Calculated properties

## amorphous Zr₃₃.₃₃O₆₆.₆₇ (at.%), point defect Vac_O, mean over sites
HSE results
remark: this method failed its lab check; a learned potential made the glass; only 5 of 12 sites gave a value
effective Hubbard U in charge state -1: 0.25 eV

## Ag₂AlGaTe₄ in I4̄, no. 82, point defect Si_Ga
r2SCAN+rVV10 with HSE06 band edges results
remark: further charges may be stable
(1+/1-) level relative to the valence band maximum: 1.22 eV
(1+/1-) level's depth below the conduction band minimum: 0.42 eV

## GaInO₆Sc₂ in R3, no. 146, neutral point defect Vac_In, 40-atom cell, from the pure elements
GGA-PBEsol results
ΔEf: 7.89 eV

## Al₄NbNi₁₅ in P4/mmm, no. 123
r²SCAN results
mean Bader charge on niobium atoms: 1.28 e
mean Bader charge on nickel atoms: -0.62 e
mean Bader charge on aluminum atoms: 2.02 e

## C₁₈H₁₈OSi in P2₁, no. 4
r2SCAN+rVV10 results
enthalpy of formation: -0.07 eV atom⁻¹

## AgBiF4 in I41md
r²SCAN results
conduction-band density-of-states effective mass: 9.3 m0
effective DOS Nc (T = 300 K): 7.1e+20 cm⁻³
energy offset of the second conduction band from the first: 0.37 eV
mh: 13 m0
valence band DOS mass: 17 m0
300 K effective density of valence-band states NV: 1.7e+21 cm⁻³

## Rh in Fm-3m, (100) surface, ending in Rh over Rh
r²SCAN results
azimuthally averaged tensile surface stress: 2.7 N/m

## amorphous Hf₃₃.₃₃O₆₆.₆₇ (at.%), point defect Cl_O, mean over sites
HSE results
remark: this method missed its lab check; a learned potential made the glass; only 1 of 6 sites gave a value
0 → -1 charge transition level above the valence band top, atoms fixed in the relaxed structure of charge state 0: 5.47 eV
0 → -1 charge transition level below the conduction band bottom, atoms fixed in the relaxed structure of charge state 0: 0.25 eV